Computed values

When YZr4N5 (space group I4/m) is calculated with r²SCAN, the bulk modulus is 243 GPa.

When K2Sn(NH2)6 (space group R-3) is calculated with r²SCAN, the electron mass (in the ab plane) is 0.47 m_e and the electron mass (along c) is 0.45 m_e.

When Y3Mg3RhCuAu (space group P-6) is calculated with r²SCAN, the field gradient Vzz (Rh) is 11.0 ×10²¹ V/m², the field gradient's asymmetry (Rh) is 0.00, the field gradient Vzz (Cu) is 0.77 ×10²¹ V/m², the field gradient's asymmetry (Cu) is 0.00, the quadrupole coupling size (Cu) is 4.10 MHz and the highest NQR line (Cu) is 2.05 MHz.

We ran Eliashberg theory (on r2SCAN's linear response, with PBEsol's spin-orbit correction) on Hf2GaN (space group P63/mmc) and found that its Sommerfeld coefficient γ in r2SCAN, with any correction for spin-orbit coupling is 3.90 mJ/(mol K²), its superconducting temperature by anisotropic Eliashberg theory in r2SCAN, with any correction for spin-orbit coupling is 0.5 K, its electron-phonon coupling λ is 0.40, its superconducting temperature by isotropic Eliashberg theory is 0.3 K, its London penetration depth without defects in r2SCAN, with any correction for spin-orbit coupling is 56 nm and its coherence length without defects in r2SCAN, with any correction for spin-orbit coupling is 1870 nm.

When Al2NP (space group Pmc21) (-2% biaxial strain in the (010) plane) is calculated with GGA-PBEsol, the lowest optical phonon at the zone centre (negative if imaginary) is 130.4 cm⁻¹, the mean lattice thermal conductivity at 300 K is 51.85 W/(m K) and the mean lattice thermal conductivity at 300 K with a single isotope of each element is 51.86 W/(m K).

We ran r²SCAN on Ni6GaAl2 (space group P-3m1) (remark: elastically unstable) and found that its density is 7.78 g/cm³.

When the random-alloy phase of ZnSiAsP (space group I-42d) is calculated with r²SCAN, the mean nearest neighbour distances (Zn–As) is 2.44 Å, the mean nearest neighbour distances (Zn–P) is 2.37 Å, the mean nearest neighbour distances (Si–As) is 2.35 Å and the mean nearest neighbour distances (Si–P) is 2.27 Å.

We ran r2SCAN+rVV10 on Sr2BiAsO2Te3 (space group Cm) and found that its hole mass (harmonic mean over directions) is 0.246 m_e.

We ran HSE on melt-quenched amorphous Si22.7Y13.7Al2.7O42.6N18.3 (remark: a learned potential made the glass) and found that its computed gap with tail states is 4.445 eV.

We ran r²SCAN on Li5NAt2 (space group Immm) and found that its computed least direct gap is 2.49 eV, its computed band gap with spin-orbit coupling is 2.22 eV and its computed least direct gap with spin-orbit coupling is 2.25 eV.

When VAu4 (space group I4/m) is calculated with r²SCAN (remark: not the ground state; without LO-TO splitting), the top optical phonon is 188 cm-1.

We ran r2SCAN+rVV10 on ammonium pentazolate (space group Pcca) and found that its hole mass (along c) is 0.81 m_e and its hole mass (along b) is 27 m_e.

When CrSn2F11 (space group Iba2) is calculated with r2SCAN+U shifted to the HSE06 gap, the refractive index at long wavelengths is 1.56, the electronic permittivity is 2.45, the refractive index at 589 nm is 1.58, the birefringence at long wavelengths is 0.020, the birefringence at 589 nm is 0.021 and the Abbe number is 57.

When NiAu2F8 (space group P21/c) is calculated with r2SCAN+U, the electron mass (at 31° from the normal to the bc plane) is 1.1 m_e and the electron mass (at 31° from c) is 2.2 m_e.

When Sc2PtGe2 (space group C2/m) is calculated with r²SCAN, the magnetisation is 0.031 T and the spin polarisation at Fermi level is 21 %.

When Hf5Zr15O37S (space group P1) is calculated with r2SCANh, the net moment is 0.00 μB/atom.